Computed values

DFT (r2SCAN) gives Zn₄Ir₄La₃ (space group #71) a closest Ir–Ir contact distance of 2.60 Å, a closest Ir–Zn contact distance of 2.60 Å and a closest La–Ir contact distance of 3.03 Å.
DFT (r2SCAN) predicts that AlGa₂PtCa (space group #44) has a spectral width of the indefinite-permittivity range of 0.00 eV and an interband ε2 averaged over 800–2500 nm of 28.
HSE06 + SOC gives holes in GeO (space group Pca21) a Seebeck coefficient α for a doping density of 1e+18/cm³ at 300 K of 501 μV/K, a Seebeck coefficient α for a doping density of 1e+19/cm³ at 300 K of 305 μV/K, a Seebeck coefficient α for a doping density of 1e+20/cm³ at 300 K of 124 μV/K and a Seebeck coefficient α for a doping density of 1e+21/cm³ at 300 K of 28 μV/K.
DFT (r2SCAN) gives NbZr₄C₅ (space group #139) a zz component of the Nb electric-field-gradient tensor in its principal axis system of -9.23 ×10²¹ V/m², an asymmetry parameter η of the Nb EFG tensor of 0.00, a magnitude of e²qQ/h at the Nb site of 71.4 MHz and a highest ν_NQR(Nb) of 11.9 MHz.
DFT (r2SCAN) gives Ir₂FeCr₅N₂ (space group #139) (remark: doubtful: two programs disagree under PBEsol) an average DOS within approximately ±0.4 eV of the Fermi level of 0.851 states/eV per atom, a maximum spin magnetic moment on a single atom of 2.968 μ_B and a ΔH_mix relative to Cr₃IrN (Pm3̄m) and Fe₃IrN (Pm3̄m) of -84.02 meV/atom.
DFT (PBEsol) predicts that SnHfZn₂O₆ (space group #14) has a one-third of the trace of the high-frequency dielectric tensor of 4.997 and an orientationally averaged refractive index in the long-wavelength limit of 2.235.
DFT (r2SCAN) predicts that Zn₆Ag₅ (space group #71) has an ε2 at 3 eV excluding the intraband (Drude) term of 7.1 and an ε2 at 5 eV excluding the intraband (Drude) term of 3.4.
DFT (r2SCAN) predicts that a neutral vacancy on the O sublattice in bixbyite In₂O₃ (O-rich regime) has an unrelaxed defect formation energy of 4.20 eV and a change in net magnetic moment of 0.0 μ_B.
DFT (r2SCAN) predicts that Mg2GaSbN4 (space group Pmn21) has a modulus of elasticity in shear of 75 GPa and a tensile modulus of 191 GPa.
DFT (r2SCAN) gives Y₆CTe₃S₂ (space group #12) a perceptual lightness L* of 62, a redness (a*) of -5, a b* coordinate in CIELAB colour space of 7 and a chroma C* of 8.
DFT (r2SCAN) predicts that ilmenite-type MgGeO₃ (at T = 600 K) has a cubic anharmonic force as a percentage of the harmonic force at classical thermal displacements of 17, a percent 4-phonon contribution to τ⁻¹ of heat-carrying phonons of 6 and a 100 × κC/(κP + κC) of 9.
DFT (r2SCAN) gives NaErO2 (space group R-3m) an average second-order on-site IFC of Na atoms of 53 N/m, an average second-order on-site IFC of Er atoms of 270 N/m and an average second-order on-site IFC of O atoms of 152 N/m.
HSE06+D3(BJ) predicts that Pt₃SeS₅ (space group #146) (remark: doubtful: it relaxed to a cell whose proportions differ from the given one's by over 8%) has a theoretical direct band gap of 1.306 eV.
DFT (r2SCAN) predicts that AlZrSb₂ (space group #38) has an unscreened Drude plasma energy of 4.25 eV, a minimum unscreened ħω_p over polarizations of 1.78 eV, a ħω of the lowest plasmon of 16.54 eV, a fraction of incident sunlight absorbed by an opaque specimen of 47 %, a luminous transmittance of a 10 nm thick film of 22 % and a spectral width of the indefinite-permittivity range of 0.00 eV.
r2SCAN+rVV10 predicts that C₈H₆Br₂CuN₂ (space group #12) has a magnitude of e²qQ/h at the N site of 2.90 MHz and a highest ν_NQR(N) of 2.45 MHz.
DFT (r2SCAN) predicts that the Mg-Sr pair (Mg_Hf–Sr_Hf) in ZrHfO₄ (space group #7) (ordered alloy) (remark: the host may rearrange around Mg_Hf(0)) has an Eb for Mg_Hf⁰ + Sr_Hf⁰ → (Mg_Hf-Sr_Hf)⁰ (energy released on pairing) of 1.40 eV.